Calculated properties

| Crystal | Symmetry | Method | Remark | Magnetic moment [μB per formula unit] |
|---|---|---|---|---|
| SrCuMnTe3 | P21/m | r²SCAN+rVV10 | - | 4.15 |
| PuSb | Fm-3m | TM | other calculations of this phase find no net moment | 5.00 |
| CrB-type strontium monogermanide | - | r²SCAN+rVV10 | - | 0.00 |
| HgZnSe2 | I-42d, tetragonal | r²SCAN | - | 0.00 |
| Sr3B6O11F2 | P21, monoclinic | r²SCAN | - | 0.00 |
| ZnMn2S4 | Fd-3m, cubic | PBE | - | 7.90 |
| K6RuF12 | R-3, rhombohedral | r²SCAN | - | 4.00 |
| CrRuIrGe | F-43m, cubic | PBE | - | 3.0 |
| MnNbP2O6 | P-6c2, hexagonal | r²SCAN+U+rVV10 | the magnetic order is undecided | 0.00 |
| Ti3Tc2C4 | R-3m, rhombohedral | r²SCAN | - | 0.00 |
| VFe2Ni | F-43m | r²SCAN | - | 3.3 |
| EuYON | P4/mmm, tetragonal | r²SCAN | the magnetic order is undecided | 0.00 |
| NaPbNi2Te2 | P63/mmc, hexagonal | r²SCAN | - | 0.00 |
| Zr2Cr4Ni3C3 | C2/c, monoclinic | r²SCAN | - | 0.00 |
| Tl2MoF6 | P-3m1, trigonal | r²SCAN+U | - | 2.00 |
| Mg2NiO3 | P-3m1, trigonal | BEEF-vdW | - | 2.00 |
| FeCr4VS8 | P2/m, monoclinic | r²SCAN | - | 0.00 |
| FePdCl4 | C2/c, monoclinic | r²SCAN+U | the magnetic order is undecided | 0.00 |
| Ti4Re2Cu | I4mm, tetragonal | r²SCAN | - | 0.00 |
| CaCrMnP2 | I-4m2, tetragonal | PBEsol | other calculations of this phase find no net moment | 3.04 |
| LaMn2AlGaC | P4mm | HSE06 | another spin order may be lower | 6.06 |
| CrMn3 | P-4m2, tetragonal | r²SCAN | - | 3.74 |
| BaLaTi2N4 | P4mm | r²SCAN | - | 0.00 |
| cubic BaFeO3 | Pm-3m, cubic | r²SCAN | - | 3.99 |
| Eu2FeN2H2 | I4/mmm | r²SCAN | - | 15.95 |
| YHfRuO6 | P-31c | PBEsol | - | 0.00 |
| TiRhPtSn | I-4m2 | r²SCAN | - | 0.9 |
| MnPt2 | Immm, orthorhombic | LDA | not the ground state | 3.40 |
| CoNbO3 | R-3, rhombohedral | BLYP | not the ground state | 2.0 |
| SrEuSi2N4 | I-4, tetragonal | r²SCAN | - | 7.00 |
| CdMnSe2 | Pmm2 | AK13 | not the ground state | 5.0 |
| ZnGa3 | Pm-3m, cubic | r²SCAN | - | 0.00 |